Computed values

## Sr2CaF6 in Immm
r2SCAN meta-GGA results
effective hole mass parallel to b: 1.8 mₑ
m*h,a: 5.7 mₑ
hole effective mass along [001]: 6.3 mₑ

## Y2GeO5 in P21/c
r2SCAN meta-GGA results
m* of holes at 3° from the c-axis: 1.5 mₑ
effective hole mass parallel to b: 4.8 mₑ

## SrAlSiN3 in P21
r2SCAN meta-GGA results
mh* at 4° from [10−1]: 0.48 mₑ
mh* at 4° from [101]: 1.5 mₑ
effective hole mass parallel to b: 3.3 mₑ

## feldspar-type SrGa2Si2O8
r2SCAN meta-GGA results
mh* at 11° from [10−1]: 6.2 mₑ
mh* at 14° from [101]: 22 mₑ
effective hole mass parallel to b: 39 mₑ

## AgVF5 in C2/c
r²SCAN+U results
effective hole mass parallel to b: 3.5 mₑ
hole effective mass along [001]: 3.8 mₑ

## Rb2LiCoO4 in Fddd
r²SCAN+U results
effective hole mass parallel to b: 3.7 mₑ
m*h,a: 16 mₑ

## Ca2CeO4 in Pbam
r2SCAN meta-GGA results
hole effective mass along [001]: 4.2 mₑ
m*h,a: 4.3 mₑ
effective hole mass parallel to b: 4.5 mₑ

## Ca5MnSe6 in C2/m
r²SCAN+rVV10 results
hole effective mass at 16 degrees from the crystallographic a direction: 1.5 mₑ
effective hole mass parallel to b: 2.4 mₑ
hole eff. mass (16° from ab-plane normal): 3.9 mₑ